Calculated properties

half-Heusler NbIrGe in F-43m / PET-OMat-S (machine-learned potential) / E_f: -0.59 eV/atom
C(111) (Fd-3m) covered by PdCu₃(111) (Pm-3m) / r²SCAN+rVV10 / minimum atom–atom distance between film and substrate: 2.02 Å